DFT results

orthorhombic Mg2GaO2(BO3) (Pbam) was studied in r²SCAN, where its vibrational free energy (50 K) equals 90 meV/atom, its vibrational free energy (100 K) equals 90 meV/atom, its vibrational free energy (200 K) equals 85 meV/atom, its vibrational free energy (298 K) equals 74 meV/atom, its vibrational free energy (600 K) equals 10 meV/atom and its vibrational free energy (1000 K) equals -127 meV/atom.
Within r2SCAN+rVV10 shifted to the HSE06 gap, CsAgCl4 (C2/c) is found to have a refractive index at long wavelengths of 2.12, an electronic permittivity of 4.47, a refractive index at 589 nm of 2.56, a birefringence at long wavelengths of 0.380, a birefringence at 589 nm of 0.701 and an onset of direct absorption at 1 per μm of 2.23 eV.
cubic CsCoBr3 (Pm-3m) was studied in PET-OMat-S (machine-learned potential) (remark: not the ground state), where its bulk modulus equals 27 GPa.
double perovskite NiMnSc2O6 was studied in r²SCAN, where its free path beyond which half of the heat is carried at 300 K by the Boltzmann equation in r2SCAN equals 21.9 nm and its share of the heat-carrying phonons' scattering that is by four-phonon collisions at 300 K by the Boltzmann equation in r2SCAN equals 15.5 %.
The (001) face of monoclinic ordered K0.5Na0.5RuO3 (C2/c) (13.7 Å film) was studied in PBEsol+DMFT (remark: not the ground state), where its largest lasting moment of a d shell in the paramagnet equals 0.714 μB and its largest instantaneous moment of a d shell equals 1.586 μB.
LuWO4Cl (P-1) was studied in r²SCAN, where its cohesive energy with spin-orbit coupling equals 6.28 eV/atom.
Within HSE06, trigonal La2PbAt2 (P-3m1) is found to have a calculated band gap of 0.5 eV.
half-Heusler MnIrSb was studied in r²SCAN, where its formation energy equals -0.4 eV per atom.
Within r2SCAN+rVV10, monoclinic C10H6CuN4O4 (P21/c) is found to have a magnetisation of 0.048 T.
tetragonal Zr2Ru5B2Sb (P4/mbm) was studied in r²SCAN, where its formation energy equals -0.7 eV per atom.
hexagonal molybdenum tribromide (P63/mcm) was studied in r2SCAN+U+rVV10, where its isochoric specific heat at 298 K equals 0.284 J/(g K).
Conduction-band electrons in rhombohedral YBi(BO3)2 (R-3) was studied in r2SCAN with spin–orbit coupling, where its highest power factor over relaxation time (300 K) equals 13 ×10¹⁰ W/(m K² s), its highest power factor over relaxation time (600 K) equals 20 ×10¹⁰ W/(m K² s) and its highest power factor over relaxation time (900 K) equals 18 ×10¹⁰ W/(m K² s).
BaAuGe (P63/mmc) was studied in r²SCAN, where its resistivity times mean free path along worst axis equals 63.6 ×10⁻¹⁶ Ω m² and its spin polarisation of current equals -7 %.
Within r²SCAN, a-Si0.85Sc0.09Ta0.06O1.493N0.328 (remark: a learned potential made the glass) is found to have a formation energy of -2.574 eV/atom.
Within r²SCAN, trigonal ordered ZnSe0.8S0.2 (P3m1) is found to have a nearest neighbours (Zn–S) of 2.34 Å and a nearest neighbours (Zn–Se) of 2.44 Å.
Within r²SCAN, hexagonal SrPuN2 (P63/mmc) is found to have a hole mass (in the ab plane) of 2.3 m_e and a hole mass (along c) of 0.71 m_e.
Within GGA-PBEsol, hexagonal Ag3AlB8 (P6/mmm) is found to have a formation energy of 0.3 eV per atom.
C2H7GdO8S (P-1) was studied in r2SCAN+rVV10, where its rms displacement at 298 K (Gd, a) equals 0.078 Å, its rms displacement at 298 K (Gd, b) equals 0.079 Å, its rms displacement at 298 K (Gd, c) equals 0.085 Å, its rms displacement at 298 K (H, a) equals 0.220 Å, its rms displacement at 298 K (H, b) equals 0.252 Å and its rms displacement at 298 K (H, c) equals 0.223 Å.
A Zn self-interstitial in orthorhombic MgZn2O3 (Imm2) was studied in r2SCAN with HSE06 band edges (remark: further charges may be stable), where its transition level above valence band (+2/+1) equals 3.09 eV.
Within r2SCAN+rVV10, TlSbO2 (C2/c) is found to have a formation energy of -1.2 eV per atom.
Within GGA-PBEsol, triclinic ordered AgSn0.5Si1.5As3 (P1) is found to have a mean distance from Si to its 4 nearest neighbours of 2.398 Å.
Within r²SCAN, hexagonal EuHgSn (P63mc) (remark: metallic, and in good metals electrons carry most of the heat) is found to have a bulk over shear modulus of 1.65, a longitudinal sound speed of 3.03 km/s, a transverse sound speed of 1.75 km/s, a mean sound speed of 1.95 km/s, a Debye temperature of 192 K and a minimum lattice thermal conductivity of 0.40 W/(m K).
The (11-20) face of trigonal CaSnTeO6 (P312) (10.6 Å film) was studied in GGA-PBEsol, where its surface electron affinity equals 5.5 eV.
Within r²SCAN, rhombohedral ZnScGaO4 (R3m) is found to have a distance to the next valence band of 0.00 eV.
Within r²SCAN, Co2Ga2Sn (P-3m1) is found to have a net magnetic moment of 0.0 μB per atom.
tetragonal SrIrBN (P4/nmm) was studied in r²SCAN, where its width of hyperbolic range equals 1.46 eV and its mean interband ε2 from 800 to 2500 nm equals 8.6.
tetragonal ordered Sr0.5Ca0.5CrO4 (I-4m2) (at 300 K) was studied in r²SCAN, where its cubic forces at classical thermal displacements percent of harmonic equals 14.
hexagonal Ti4InN3 (P63/mmc) was studied in LDA, where its calculated gap between filled and empty levels equals 0.000 eV.
Within r2SCAN+D3(BJ), orthorhombic Ta2Se5 (Pmmn) (-2% biaxial strain in the (001) plane) is found to have a mean electron effective mass of 0.39 electron masses.
Ge substituting for Sb in KMgSbCl6 (P312) (25% Ge) was studied in HSE06, where its lattice constant a equals 6.679 Å, its lattice constant c equals 6.967 Å, its mean distance from the doped site to its 6 nearest neighbours equals 2.473 Å and its change in volume per atom equals -1.746 %.
The (100) face of tetragonal HfZrAg (I4mm) (6.4 Å film) was studied in r²SCAN, where its surface energy equals 1.9 J/m².
Within LDA, orthorhombic Ag2CuIn (Pmmm) is found to have a calculated band gap of 0.0 eV.